Crystal; Space group; Method; Largest ωLO among the polar modes [cm⁻¹]
NaLaCoWO6; P21; r²SCAN+U and HSE06; 896
CuAlTeSe; Cc; DFT (r2SCAN); 363
GaMoO3; C2/c; r²SCAN+U and HSE06; 806
kieserite-type CoSO4·H2O; -; r²SCAN+U and HSE06; 3432
ZnInON; Pmc21; DFT (r2SCAN); 667
Ag2InGaTe4; I-4; r²SCAN and r²SCAN+rVV10; 208
Ba2V2O7; P-1; DFT (r2SCAN); 954
ZnAu2F8; P2_1/c; DFT (r2SCAN); 649
hexagonal Y(OH)3; -; DFT (r2SCAN); 3803
MgNH; P6/m; DFT (r2SCAN); 3440